DFT results

## MnTa$_{2}$F$_{12}$ (space group P-1)
r2SCAN+U+rVV10 results
Curie Weiss temperature: -0.091 K

## Mg$_{2}$FeF$_{6}$ (space group P4$_{2}$/mnm)
r2SCAN+U results
Curie Weiss temperature: -0.56 K

## Li2TlCrF8 (space group Cmmm)
r2SCAN+U results
Curie Weiss temperature: -0.82 K

## CdReF$_{6}$ (space group R-3)
r2SCAN results
Curie Weiss temperature: -4.0 K